Computed values

D022 NbPd3 in I4/mmm
functional: PET-OMAD-S (machine-learned potential)
Hill shear modulus: 88.20 GPa
Young's modulus (Voigt–Reuss–Hill average): 231.9 GPa
stiffness matrix element C11: 285.7 GPa
stiffness matrix element C12: 175.1 GPa
stiffness matrix element C13: 163.6 GPa
stiffness matrix element C33: 301.2 GPa